Computed values

## CeGdAl2O6 (cerium gadolinium aluminum oxide) (space group Imm2, no. 44)
r2SCAN+U results
per-atom electron population of the occupied Ce(5d) states: 1.2
band center ε_5d − E_VBM of occupied Ce states: -5.23 eV
per-atom electron population of the occupied Ce(4f) states: 1.2
band center ε_4f − E_VBM of occupied Ce states: -0.40 eV
per-atom electron population of the occupied Gd(5d) states: 1.2
band center ε_5d − E_VBM of occupied Gd states: -5.15 eV

## La3Cu2Ga (space group Cmmm)
r2SCAN results
crystallographic density Dx: 6.76 g/cc

## LaNi2 intermetallic (space group C2/m, no. 12)
r2SCAN results
Vzz(La): 10.3 ×10²¹ V/m²
EFG asymmetry (La): 0.76
magnitude of the La quadrupole coupling constant: 51.4 MHz
highest nuclear quadrupole resonance frequency of lanthanum: 10.3 MHz

## K3Cu3P2 (potassium copper phosphide) (space group R-3m, no. 166), 300 K
r2SCAN results
size of cubic forces relative to harmonic forces in per cent for classical thermal motion: 25
percent of heat-carrying phonon scattering due to four-phonon processes: 26
percentage contribution of tunneling to thermal conductivity: 15

## GaAs (gallium arsenide) (space group F-43m, no. 216), diffusion of interstitial Cl, zinc-blende, -1 charge state
r2SCAN results
energy barrier for three-dimensional migration: 0.84 eV

## VZn6 intermetallic (space group Fm-3m, no. 225)
r2SCAN results
real dielectric function ε1(633 nm): 2.6
Im(ε) at 633 nm: 14

## MgAsP (space group C222, no. 21)
PBEsol results
median photon energy hν for optical transitions: 3.654 eV

## LaInSe2 (lanthanum indium selenide) (space group R-3m, no. 166)
PET-OMat-S (machine-learned potential) results
E_f: -1.37 eV per atom

## Ba2CoNbO6 (space group I4/mmm), at 600 K
r2SCAN+U results
κL along a in a single 100 nm grain: 2.0 W/(m K)
phonon thermal conductivity in the b direction inside one 100 nm grain: 2.0 W/(m K)
c-axis lattice thermal conductivity of a single 100 nm grain: 3.2 W/(m K)

## MgY2Sc intermetallic (space group P4/mmm, no. 123)
HSE06 results
calculated VBM–CBM gap: 0.00 eV

## TiNbRu2 intermetallic (space group P4/mmm, no. 123)
r2SCAN results
E_f: -0.55 eV per atom

## SrCaMoAgO6 (space group Cm)
rMS-RPBEl results
remark: doubtful: it includes the strain energy of another functional's geometry
E_f: -1.86 eV per atom

## amorphous HfAl2O5, Cu on Hf's site, mean over sites
HSE06 results
remark: this method missed its lab check; a learned potential made the glass
0 → -1 charge transition level above the valence band top, atoms fixed in the relaxed structure of charge state 0: 2.51 eV
energy separation from the vertical 0 → -1 level up to the conduction band edge: 3.27 eV
-1 → -2 charge transition level above the valence band top, atoms fixed in the relaxed structure of charge state -1: 3.19 eV
energy separation from the vertical -1 → -2 level up to the conduction band edge: 2.55 eV
-2 → -1 charge transition level above the valence band top, atoms fixed in the relaxed structure of charge state -2: 0.74 eV
energy separation from the vertical -2 → -1 level up to the conduction band edge: 4.99 eV

## CaVMoO6 (calcium vanadium molybdenum oxide) (space group Cc, no. 9)
r2SCAN+U shifted to the HSE06 gap results
refractive index n (λ → ∞): 2.17
high-frequency dielectric constant: 4.69
589 nm refractive index: 2.27
long-wavelength birefringence: 0.297
birefringence at a wavelength of 589 nm: 0.355
photon energy at which the direct absorption coefficient reaches 1 μm⁻¹: 2.69 eV

## Y2PtIn intermetallic (space group P4/mmm, no. 123)
r2SCAN results
lightness in the CIE L*a*b* color space: 76
a* (CIELAB colour): 1
CIELAB b* (+ yellow, − blue): 2
chroma C*: 3

## ordered CdS0.6Se0.4 (space group I-4m2, no. 119)
SevenNet-l3i5 (machine-learned potential) results
frequency of the lowest Γ-point optical mode (negative values denote imaginary frequencies): 35.84 1/cm